{"formula": "Al1 As1 Bi1 O6", "sg": "P-31c", "case": "hole transport", "xc": "r2SCAN+SOC", "remark": "The undoped crystal's own electrons and holes change the coefficient by 10 μV/K or more up to 10²¹ per cm³ at 300 K, up to 10²¹ at 600 K and up to 10²¹ at 900 K, and the second set's often at heavier doping and lower temperature too. Those values hang on the overlap, and on giving electrons and holes the same relaxation time. r2SCAN can close a real gap. HSE06 gives these bands no gap", "highest power factor over relaxation time (300 K) [×10¹⁰ W/(m K² s)]": 9.1, "highest power factor over relaxation time (600 K) [×10¹⁰ W/(m K² s)]": 5.7, "highest power factor over relaxation time (900 K) [×10¹⁰ W/(m K² s)]": 3.8}
{"formula": "I4/mmm Hf3Te2(001) on P21/m V2O5(001)", "xc": "r2SCAN+rVV10 with HSE06 band edges", "remark": "this method failed a lab check: a barrier's change between two metals on one substrate", "electron barrier [eV]": 0.34, "hole barrier [eV]": 2.49}
{"formula": "intermetallic V6W5Mn", "sg": "Immm", "xc": "DFT (r2SCAN)", "remark": "metallic, and in good metals electrons carry most of the heat", "bulk over shear modulus": 2.45, "longitudinal sound speed [km/s]": 5.20, "transverse sound speed [km/s]": 2.67, "mean sound speed [km/s]": 2.99, "Debye temperature [K]": 368, "minimum lattice thermal conductivity [W/(m K)]": 1.0}
{"formula": "Ba1 Cu1 La1 S2 Se1", "sg": "Cmcm", "xc": "r2SCAN+rVV10", "remark": "has imaginary modes", "most imaginary phonon frequency [cm-1]": -30, "highest phonon frequency [cm-1]": 283, "highest longitudinal phonon frequency at gamma [cm-1]": 283}
{"formula": "Ag2CdO4", "sg": "I41/a", "case": "O vacancy, in equilibrium with the phases into which the crystal would decompose", "xc": "r2SCAN with HSE06 band edges", "formation energy with Fermi level in mid gap [eV]": 1.23}
{"formula": "BaCu3Zn9", "sg": "C2/m", "xc": "DFT (r2SCAN)", "field gradient Vzz (Ba) [×10²¹ V/m²]": 9.18, "field gradient's asymmetry (Ba)": 0.15, "quadrupole coupling size (Ba) [MHz]": 52.4, "highest NQR line (Ba) [MHz]": 26.3}
{"formula": "Cd3 Mg1 Se1 Te3", "sg": "R3m", "xc": "DFT (LDA)", "mean electron mass [m_e]": 0.08}
{"formula": "magnesium zinc telluride (MgZnTe2)", "sg": "Pnma", "xc": "r2SCAN+rVV10", "volume [Å³/atom]": 35.6}